First-principles data

Within HSEsol, the (110) surface of IrPtNi3Al5 (space group P4mm) (6.2 Å film) is found to have a calculated E$_{gap}$ of 0.00 eV.
Cs4SrSn3Se9 (space group R3) was studied in r2SCAN+rVV10, where its calculated E$_{gap}$ equals 2.11 eV.